Rb3CaNp2O9 (space group P3m1) by r2SCAN+U -> VBM offset between the two spin channels 0.00 eV, onset of opposite-spin states above the bottom of the conduction band 0.06 eV
Sr3Rh2O6 (space group R-3c) by r2SCAN -> calculated E_g (direct) 1.13 eV
Cr3Ni6Rh2 (space group P-1) by r2SCAN -> electron occupation of the 3d subshell per chromium atom 5.0, chromium 3d band centre (filled states only, Fermi level at zero) -2.26 eV, electron occupation of the 3d subshell per nickel atom 8.8, nickel 3d band centre (filled states only, Fermi level at zero) -2.02 eV, electron occupation of the 4d subshell per rhodium atom 8.3, rhodium 4d band centre (filled states only, Fermi level at zero) -3.30 eV
amorphous Sr0.9Ta0.1O1.15 on 4H-SiC by r2SCAN with hybrid band edges (remark: a learned potential made the glass; this method failed a lab check: barrier for electrons) -> electron tunneling barrier -0.43 eV
CaGa4S7 (space group Pmn2_1) by r2SCAN -> elastic modulus c44 12.4 GPa, elastic modulus c55 14.2 GPa, elastic modulus c66 16.1 GPa
C6H8O4Zn (space group P-1) by r2SCAN+rVV10 -> hole effective mass m_h* at 20° to the [1−10] axis 3.1 m₀, hole effective mass m_h* at 33° to the [110] axis 8.0 m₀, hole effective mass m_h* at 13° to the [101] axis 14 m₀
lanthanum pentaphosphide (space group P2_1/m) by r2SCAN shifted to the HSE06 gap -> RI at 589 nm (close to the ab-plane normal) 3.79, b-axis refractive index at 589 nm 3.83, RI at 589 nm (vibration direction 4° from a) 3.91
V2Se3Te (space group P-6m2) by PBEsol -> calculated band gap 0.00 eV
NaCdSbS3 (space group C2/c) by r2SCAN -> ratio of bulk modulus to shear modulus 1.56, longitudinal wave velocity 3.23 km/s, transverse sound velocity 1.90 km/s, average elastic wave velocity v_m 2.11 km/s, Debye temperature θ_D 219 K, minimum lattice contribution to the thermal conductivity 0.48 W m-1 K-1
Rb2KErCl6 (space group P2_1/c) by r2SCAN+rVV10 shifted to the HSE06 gap -> refractive index extrapolated to infinite wavelength 1.62, electronic part of the relative permittivity (ε_el) 2.62, refractive index at a wavelength of 589 nm 1.64, zero-frequency electronic birefringence Δn(0) 0.004, birefringence Δn at 589 nm 0.004, Abbe's number 46
Y2NiPt3Ge4 (space group P-4m2), (112) surface, PtGe-terminated, with Y2NiPtGe2 beneath by r2SCAN -> surface relaxation Δz of the outer Pt atoms (relative to the slab center, outward positive) -0.30 Å, surface relaxation Δz of the outer Ge atoms (relative to the slab center, outward positive) -0.10 Å
K2LiTmCl6 (space group P21/c) by r2SCAN+rVV10 (remark: 4f levels left out) -> energy above hull (E_hull) 6 meV atom⁻¹, volumetric mass density 3.07 g cm⁻³
RaMnPoO6 (space group P312) by r2SCAN -> shortest Mn–O distance 1.91 Å, shortest Po–O distance 2.05 Å, shortest Ra–O distance 2.77 Å
calcium metavanadate (space group C2/m), neutral missing O atom (Va(O)), 4i site at (0.09, 0, 0.73), O-rich conditions by r2SCAN (remark: may be in an excited spin state) -> energy of formation with atoms fixed at their unrelaxed positions 4.56 eV
hexagonal LaZn5(10-10)/monoclinic Ba2ZnO3(001) interface by r2SCAN+rVV10 with HSE06 band edges (remark: this method failed a lab check: a barrier's change between two metals on one substrate) -> Φ_Bn 0.846 eV, Φ_Bp 3.62 eV
CoPt6In (space group P4/mmm), (001) in-plane biaxial strain of +1%, no out-of-plane cell relaxation by PBEsol+DMFT (remark: not the ground state) -> largest persistent d-electron local moment in the paramagnet 1.698 Bohr magnetons, largest instantaneous d-shell magnetic moment 1.932 Bohr magnetons
W-Si-P metallic glass (16 at.% Si and 14 at.% P, balance W) by r2SCAN (remark: a learned potential made the glass) -> gravimetric density 15.023 g cm⁻³, average coordination number 11.763, bond length (mean) 2.783 Å, ΔE_form 0.103 eV per atom
Nb4AuC2Sb (space group P-6m2) by r2SCAN -> electron occupation of the 5s subshell per antimony atom 1.5, antimony 5s band centre (filled states only, Fermi level at zero) -10.31 eV, electron occupation of the 5p subshell per antimony atom 3.4, antimony 5p band centre (filled states only, Fermi level at zero) -4.07 eV
Ac3SbS6 (space group Cmc2_1) by r2SCAN+rVV10 -> calculated direct gap E_g,dir with spin-orbit coupling included 1.83 eV
Hg2SnCl2 (space group R-3m) by r2SCAN+rVV10 -> electron effective mass in the ab plane 0.42 m₀, electron effective mass along c 0.29 m₀
Sr4Al2Ge2AsP (space group Pm) by LAK (remark: doubtful) -> optical constant k at λ = 589 nm 1.064
GeSbS3 (space group R-3) by rVV10 (remark: doubtful: the reference from which the result counts may be unsound) -> formation energy from the elements -0.36 eV per atom
V3Ir on BP(110) by r2SCAN with HSE06 band edges (remark: this method failed its lab check) -> Φ_Bn 1.29 eV, Φ_Bp 0.65 eV
barium titanium sulfide (space group Cc) by r2SCAN -> Ti quadrupolar coupling magnitude 16.1 MHz, maximum titanium nuclear quadrupole resonance (NQR) frequency 3.20 MHz
Zn2(O2)F4 (space group C2/m) by r2SCAN+rVV10 shifted to the HSE06 gap -> direct absorption edge (α = 1 μm⁻¹) 5.08 eV, calculated absorption threshold measured from the band-gap energy 0.07 eV, direct absorption edge (α = 10 μm⁻¹) 5.12 eV, direct optical absorption coefficient α at λ = 589 nm 0.00 per μm, ideal PCE at 0.5 μm absorber thickness (direct transitions only) 0.0 %
thortveitite-type In2Ge2O7 (space group C2/m), Ca substituting for In, 1 in 6 by PBEsol -> total spin moment m_s of the cell 1 Bohr magnetons, largest local spin magnetic moment μ_spin 0.292 Bohr magnetons
WO2(SeO3) (space group Cc) by r2SCAN -> energy above hull (E_hull) 45 meV atom⁻¹, cohesive energy of the solid 5.11 eV per atom, volumetric mass density 5.83 g cm⁻³, spin-orbit-corrected formation energy per atom -1.569 eV per atom
CsScS2 (space group P6_3/mmc), under 2 GPa pressure by HSE06 -> calculated band gap 2.62 eV
Mg4Ta3Mo6Ga2C6 (space group C2/m) by r2SCAN -> shear modulus μ 61 GPa, E-modulus 161 GPa
anti-ReO3 copper nitride, +2.25% (001) biaxial strain by PBEsol+D3(BJ) -> strain energy 13.88 meV atom⁻¹, average in-plane stress (σ_xx + σ_yy)/2 (tensile > 0) 7.289 GPa
Zn2Hg2SeTe3 (space group Pmm2) by PET-OMat-S (machine-learned potential) -> mean atomic volume 31.5 Å^3/atom
NiCu3Au2 (space group Cmmm) by r2SCAN -> mean atomic volume 13.3 Å^3/atom